First-principles data

According to r2SCAN with HSE06 band edges, interstitial O in Sm(SeO3)Cl (Pnma) (remark: further charges may be stable) has a ZPL of the conduction-band-to-defect transition (initial charge state -1) of 3.04 eV, a reorganisation energy λ for electron capture by a centre of charge -1 of 2.15 eV, a mean energy of the phonons coupled to electron capture by a center of charge -1 of 31 meV, a lower bound to the Huang-Rhys S factor for electron capture at a centre in charge state -1 of 69.1, a classical barrier height Eb for radiationless electron capture at defect charge -1 of 0.09 eV and a peak emission energy Eem for electron capture at charge -1 (if radiative) of 0.89 eV.
At the r2SCAN with HSE06 band edges level, a dysprosium substitutional on platinum in ZnPtF$_6$ (R-3) (remark: further charges may be stable) shows a ZPL of the conduction-band-to-defect transition (initial charge state 0) of 2.92 eV, a reorganisation energy λ for electron capture by a centre of charge 0 of 0.83 eV, a mean energy of the phonons coupled to electron capture by a center of charge 0 of 62 meV, a lower bound to the Huang-Rhys S factor for electron capture at a centre in charge state 0 of 13.4, a classical barrier height Eb for radiationless electron capture at defect charge 0 of 1.30 eV and a peak emission energy Eem for electron capture at charge 0 (if radiative) of 2.08 eV.
At the r2SCAN with HSE06 band edges level, the Ge_Sn defect in rutile tin dioxide (No. 136) shows a ZPL of the conduction-band-to-defect transition (initial charge state +1) of 2.49 eV, a reorganisation energy λ for electron capture by a centre of charge +1 of 0.91 eV, a mean energy of the phonons coupled to electron capture by a center of charge +1 of 55 meV, a lower bound to the Huang-Rhys S factor for electron capture at a centre in charge state +1 of 16.6, a classical barrier height Eb for radiationless electron capture at defect charge +1 of 0.69 eV and a peak emission energy Eem for electron capture at charge +1 (if radiative) of 1.58 eV.
At the r2SCAN with HSE06 band edges level, the Cu_i defect in LaHPo (No. 187) shows a ZPL of the conduction-band-to-defect transition (initial charge state +2) of 2.05 eV, a reorganisation energy λ for electron capture by a centre of charge +2 of 0.23 eV, a mean energy of the phonons coupled to electron capture by a center of charge +2 of 96 meV, a classical barrier height Eb for radiationless electron capture at defect charge +2 of 3.63 eV, a peak emission energy Eem for electron capture at charge +2 (if radiative) of 1.82 eV and a PL FWHM (300 K, electron capture, initial charge +2) of 0.36 eV.
At the r2SCAN with HSE06 band edges level, the Zn_i defect in zinc diselenite (No. 60) (remark: further charges may be stable) shows a ZPL of the conduction-band-to-defect transition (initial charge state +2) of 2.27 eV and a classical barrier height Eb for radiationless electron capture at defect charge +2 of 0.08 eV.
According to r2SCAN with HSE06 band edges, the Zr_Dy defect in Sr2DyNbO6 (No. 14) (remark: further charges may be stable) has a zero-phonon line for hole capture in charge state 0 of 4.34 eV, a lattice relaxation energy for hole capture by the 0 charge state of 0.74 eV, an average phonon energy for hole capture in charge state 0 of 81 meV, a lower bound on the Huang–Rhys factor S for hole capture in charge state 0 of 9.1, a classical NMP hole-capture barrier (initial charge state 0) of 4.39 eV and an emission peak energy for radiative hole capture in charge state 0 of 3.60 eV.
According to r2SCAN with HSE06 band edges, the P_Si defect in β-silicon nitride (No. 176) has a zero-phonon line for hole capture in charge state -3 of 4.82 eV, a lattice relaxation energy for hole capture by the -3 charge state of 1.25 eV, an average phonon energy for hole capture in charge state -3 of 72 meV, a classical NMP hole-capture barrier (initial charge state -3) of 2.54 eV, an emission peak energy for radiative hole capture in charge state -3 of 3.57 eV and a 300 K emission peak width (FWHM) for capture of a VBM hole by the -3 charge state of 0.75 eV.
At the r2SCAN+rVV10 with HSE06 band edges level, P on S's site in RbDyS2 (R-3m) shows a ZPL of the conduction-band-to-defect transition (initial charge state 0) of 1.89 eV, a reorganisation energy λ for electron capture by a centre of charge 0 of 0.52 eV, a mean energy of the phonons coupled to electron capture by a center of charge 0 of 24 meV, a lower bound to the Huang-Rhys S factor for electron capture at a centre in charge state 0 of 21.9, a classical barrier height Eb for radiationless electron capture at defect charge 0 of 0.90 eV and a peak emission energy Eem for electron capture at charge 0 (if radiative) of 1.37 eV.
According to r2SCAN with HSE06 band edges, the O_i defect in calcium magnesium pyrophosphate (No. 2) has a ZPL of the conduction-band-to-defect transition (initial charge state -1) of 4.17 eV, a reorganisation energy λ for electron capture by a centre of charge -1 of 2.31 eV, a mean energy of the phonons coupled to electron capture by a center of charge -1 of 81 meV, a lower bound to the Huang-Rhys S factor for electron capture at a centre in charge state -1 of 28.6, a classical barrier height Eb for radiationless electron capture at defect charge -1 of 0.38 eV and a peak emission energy Eem for electron capture at charge -1 (if radiative) of 1.87 eV.
According to r2SCAN with HSE06 band edges, Nb on Ti's site in HfTiO4 (I41/a) (remark: further charges may be stable) has a zero-phonon line for hole capture in charge state 0 of 3.92 eV, a lattice relaxation energy for hole capture by the 0 charge state of 0.71 eV, an average phonon energy for hole capture in charge state 0 of 85 meV, a lower bound on the Huang–Rhys factor S for hole capture in charge state 0 of 8.4 and an emission peak energy for radiative hole capture in charge state 0 of 3.21 eV.
According to r2SCAN with HSE06 band edges, interstitial H in Ca3Al3NbSi2O14 (P321) has a zero-phonon line for hole capture in charge state 0 of 4.22 eV, a lattice relaxation energy for hole capture by the 0 charge state of 1.18 eV, an average phonon energy for hole capture in charge state 0 of 90 meV, a lower bound on the Huang–Rhys factor S for hole capture in charge state 0 of 13.1, a classical NMP hole-capture barrier (initial charge state 0) of 1.96 eV and an emission peak energy for radiative hole capture in charge state 0 of 3.04 eV.
According to r2SCAN+rVV10 with HSE06 band edges, the As_Se defect in CsAsSe2 (No. 61) (Wyck. 8c, x/a = 0.02, y/b = 0.63, z/c = 0.72) has a ZPL of the conduction-band-to-defect transition (initial charge state 0) of 0.99 eV, a reorganisation energy λ for electron capture by a centre of charge 0 of 0.33 eV, a mean energy of the phonons coupled to electron capture by a center of charge 0 of 16 meV, a lower bound to the Huang-Rhys S factor for electron capture at a centre in charge state 0 of 21.5, a classical barrier height Eb for radiationless electron capture at defect charge 0 of 0.32 eV and a peak emission energy Eem for electron capture at charge 0 (if radiative) of 0.65 eV.
At the r2SCAN with HSE06 band edges level, the N_O defect in WMoO6 (No. 38) (4e Wyckoff site, (x, y, z) = (0.5, 0.24, 0.34)) shows a ZPL of the conduction-band-to-defect transition (initial charge state 0) of 1.54 eV, a reorganisation energy λ for electron capture by a centre of charge 0 of 0.95 eV, a mean energy of the phonons coupled to electron capture by a center of charge 0 of 84 meV, a lower bound to the Huang-Rhys S factor for electron capture at a centre in charge state 0 of 11.2 and a classical barrier height Eb for radiationless electron capture at defect charge 0 of 0.09 eV.
According to r2SCAN+rVV10 with HSE06 band edges, the Sb_Al defect in aluminum antimonide (No. 216) has a zero-phonon line for hole capture in charge state 0 of 0.90 eV, a lattice relaxation energy for hole capture by the 0 charge state of 0.12 eV, an average phonon energy for hole capture in charge state 0 of 29 meV, a classical NMP hole-capture barrier (initial charge state 0) of 1.32 eV, an emission peak energy for radiative hole capture in charge state 0 of 0.79 eV and a 300 K emission peak width (FWHM) for capture of a VBM hole by the 0 charge state of 0.19 eV.
According to r2SCAN with HSE06 band edges, N on O's site in Ruddlesden-Popper Sr2TiO4 (I4/mmm) (site 4c at 0 0.5 0) (remark: further charges may be stable) has a ZPL of the conduction-band-to-defect transition (initial charge state 0) of 1.88 eV.
According to r2SCAN with HSE06 band edges, the Ge_P defect in MgP2 (No. 96) (site multiplicity 8, Wyckoff letter b, coordinates 0.2, 0.72, 0.44) has a zero-phonon line for hole capture in charge state -1 of 1.18 eV, a lattice relaxation energy for hole capture by the -1 charge state of 0.22 eV, an average phonon energy for hole capture in charge state -1 of 31 meV, a lower bound on the Huang–Rhys factor S for hole capture in charge state -1 of 7.2, a classical NMP hole-capture barrier (initial charge state -1) of 1.04 eV and an emission peak energy for radiative hole capture in charge state -1 of 0.96 eV.
At the r2SCAN with HSE06 band edges level, the K_Ba defect in barium magnesium carbonate (No. 148) (remark: further charges may be stable) shows a ZPL of the conduction-band-to-defect transition (initial charge state 0) of 4.83 eV, a reorganisation energy λ for electron capture by a centre of charge 0 of 1.19 eV, a mean energy of the phonons coupled to electron capture by a center of charge 0 of 81 meV, a classical barrier height Eb for radiationless electron capture at defect charge 0 of 2.80 eV, a peak emission energy Eem for electron capture at charge 0 (if radiative) of 3.65 eV and a PL FWHM (300 K, electron capture, initial charge 0) of 0.76 eV.
According to r2SCAN+rVV10 with HSE06 band edges, the Se_Ga defect in BaGa2Se4 (No. 66) has a zero-phonon line for hole capture in charge state -1 of 1.49 eV, a lattice relaxation energy for hole capture by the -1 charge state of 0.46 eV, an average phonon energy for hole capture in charge state -1 of 13 meV, a lower bound on the Huang–Rhys factor S for hole capture in charge state -1 of 35.1, a classical NMP hole-capture barrier (initial charge state -1) of 0.58 eV and an emission peak energy for radiative hole capture in charge state -1 of 1.03 eV.
At the r2SCAN with HSE06 band edges level, F on O's site in akimotoite (MgSiO3) (R-3) shows a zero-phonon line for hole capture in charge state -1 of 6.42 eV, a lattice relaxation energy for hole capture by the -1 charge state of 2.73 eV, an average phonon energy for hole capture in charge state -1 of 60 meV, a lower bound on the Huang–Rhys factor S for hole capture in charge state -1 of 45.5, a classical NMP hole-capture barrier (initial charge state -1) of 1.25 eV and an emission peak energy for radiative hole capture in charge state -1 of 3.69 eV.
According to r2SCAN with HSE06 band edges, Pr on Cu's site in CuMgVO4 (Cmcm) (remark: further charges may be stable) has a ZPL of the conduction-band-to-defect transition (initial charge state +2) of 1.40 eV.
At the r2SCAN with HSE06 band edges level, vanadium at the Mg position in Mg2Si2AsP3 (No. 5) shows a zero-phonon line for hole capture in charge state 0 of 0.98 eV, a lattice relaxation energy for hole capture by the 0 charge state of 0.25 eV, an average phonon energy for hole capture in charge state 0 of 30 meV, a lower bound on the Huang–Rhys factor S for hole capture in charge state 0 of 8.3, a classical NMP hole-capture barrier (initial charge state 0) of 0.53 eV and an emission peak energy for radiative hole capture in charge state 0 of 0.73 eV.
According to r2SCAN with HSE06 band edges, Sb on Sn's site in CaSnF6 (R-3) has a zero-phonon line for hole capture in charge state 0 of 5.63 eV, a lattice relaxation energy for hole capture by the 0 charge state of 2.05 eV, an average phonon energy for hole capture in charge state 0 of 65 meV, a lower bound on the Huang–Rhys factor S for hole capture in charge state 0 of 31.6, a classical NMP hole-capture barrier (initial charge state 0) of 1.56 eV and an emission peak energy for radiative hole capture in charge state 0 of 3.58 eV.
According to DD-RSH-CAM, the Va_O defect in strontium stannate (No. 74) (Wyckoff site 8g, x = 0.25, y = 0.04, z = 0.25) (remark: further charges may be stable; The perfect crystal gains by a distortion that a defect or a carrier set off in another calculation, so it is probably unstable at 0 K, and these numbers are for the undistorted form) has a zero-phonon line for hole capture in charge state +1 of 3.71 eV, a lattice relaxation energy for hole capture by the +1 charge state of 1.04 eV, an average phonon energy for hole capture in charge state +1 of 51 meV, a lower bound on the Huang–Rhys factor S for hole capture in charge state +1 of 20.4, a classical NMP hole-capture barrier (initial charge state +1) of 1.71 eV and an emission peak energy for radiative hole capture in charge state +1 of 2.67 eV.
At the r2SCAN with HSE06 band edges level, the Al_Hf defect in hafnium pyroarsenate (No. 14) (remark: further charges may be stable) shows a ZPL of the conduction-band-to-defect transition (initial charge state 0) of 4.39 eV, a reorganisation energy λ for electron capture by a centre of charge 0 of 1.62 eV, a mean energy of the phonons coupled to electron capture by a center of charge 0 of 72 meV, a lower bound to the Huang-Rhys S factor for electron capture at a centre in charge state 0 of 22.5, a classical barrier height Eb for radiationless electron capture at defect charge 0 of 1.18 eV and a peak emission energy Eem for electron capture at charge 0 (if radiative) of 2.76 eV.
At the r2SCAN with HSE06 band edges level, the O_i defect in m-hafnium oxide shows a ZPL of the conduction-band-to-defect transition (initial charge state 0) of 3.09 eV and a classical barrier height Eb for radiationless electron capture at defect charge 0 of 0.00 eV.
At the r2SCAN with HSE06 band edges level, the Mg_i defect in magnesium orthogermanate (No. 62) (remark: further charges may be stable) shows a zero-phonon line for hole capture in charge state +1 of 4.42 eV, a lattice relaxation energy for hole capture by the +1 charge state of 1.71 eV, an emission peak energy for radiative hole capture in charge state +1 of 2.71 eV and a 300 K emission peak width (FWHM) for capture of a VBM hole by the +1 charge state of 0.85 eV.
According to r2SCAN with HSE06 band edges, the Be_B defect in quartz-type boron arsenate (remark: further charges may be stable) has a ZPL of the conduction-band-to-defect transition (initial charge state 0) of 4.58 eV, a reorganisation energy λ for electron capture by a centre of charge 0 of 1.23 eV, a mean energy of the phonons coupled to electron capture by a center of charge 0 of 89 meV, a lower bound to the Huang-Rhys S factor for electron capture at a centre in charge state 0 of 13.8, a classical barrier height Eb for radiationless electron capture at defect charge 0 of 2.28 eV and a peak emission energy Eem for electron capture at charge 0 (if radiative) of 3.35 eV.
According to r2SCAN with HSE06 band edges, interstitial Al in AgAlO2 (P63/mmc) (remark: further charges may be stable) has a ZPL of the conduction-band-to-defect transition (initial charge state +2) of 1.46 eV, a reorganisation energy λ for electron capture by a centre of charge +2 of 0.42 eV, a mean energy of the phonons coupled to electron capture by a center of charge +2 of 61 meV, a lower bound to the Huang-Rhys S factor for electron capture at a centre in charge state +2 of 6.9, a classical barrier height Eb for radiationless electron capture at defect charge +2 of 0.65 eV and a peak emission energy Eem for electron capture at charge +2 (if radiative) of 1.04 eV.
According to r2SCAN with HSE06 band edges, the Va_Se defect in RhPSe (No. 198) (remark: further charges may be stable) has a ZPL of the conduction-band-to-defect transition (initial charge state +1) of 1.10 eV, a reorganisation energy λ for electron capture by a centre of charge +1 of 0.22 eV, a mean energy of the phonons coupled to electron capture by a center of charge +1 of 22 meV, a lower bound to the Huang-Rhys S factor for electron capture at a centre in charge state +1 of 9.9, a classical barrier height Eb for radiationless electron capture at defect charge +1 of 0.86 eV and a peak emission energy Eem for electron capture at charge +1 (if radiative) of 0.88 eV.
At the r2SCAN with HSE06 band edges level, the Va_N defect in cadmium germanium nitride (No. 33) (Wyckoff site 4a, x = 0.11, y = 0.16, z = 0.42) (remark: further charges may be stable) shows a ZPL of the conduction-band-to-defect transition (initial charge state +3) of 1.65 eV, a reorganisation energy λ for electron capture by a centre of charge +3 of 0.79 eV, a mean energy of the phonons coupled to electron capture by a center of charge +3 of 31 meV, a lower bound to the Huang-Rhys S factor for electron capture at a centre in charge state +3 of 25.9, a classical barrier height Eb for radiationless electron capture at defect charge +3 of 0.23 eV and a peak emission energy Eem for electron capture at charge +3 (if radiative) of 0.86 eV.
At the r2SCAN with HSE06 band edges level, the Mo_V defect in Ca2VO4Cl (No. 57) shows a zero-phonon line for hole capture in charge state 0 of 3.58 eV, a lattice relaxation energy for hole capture by the 0 charge state of 1.29 eV, an average phonon energy for hole capture in charge state 0 of 61 meV, a lower bound on the Huang–Rhys factor S for hole capture in charge state 0 of 21.2, a classical NMP hole-capture barrier (initial charge state 0) of 1.02 eV and an emission peak energy for radiative hole capture in charge state 0 of 2.29 eV.
According to r2SCAN with HSE06 band edges, the Cl_O defect in Ba2Ti4O9F2 (No. 12) (Wyckoff site 2a, x = 0, y = 0, z = 0) (remark: further charges may be stable) has a zero-phonon line for hole capture in charge state 0 of 3.62 eV, a lattice relaxation energy for hole capture by the 0 charge state of 0.83 eV, an average phonon energy for hole capture in charge state 0 of 75 meV, a lower bound on the Huang–Rhys factor S for hole capture in charge state 0 of 11.0, a classical NMP hole-capture barrier (initial charge state 0) of 2.35 eV and an emission peak energy for radiative hole capture in charge state 0 of 2.79 eV.